DFT results

Formula & Symmetry & Functional & Result \\
\hline
RbVCl3 & P63/mmc & r2SCAN+U+rVV10 & unit-cell volume 251.8 Å³; number of atoms in the cell 10 \\
Tm$_3$Cu$_4$Ge$_4$ & Immm & r²SCAN & unit-cell volume (22 atoms) 371.1 Å³; volume per atom 16.87 Å³ \\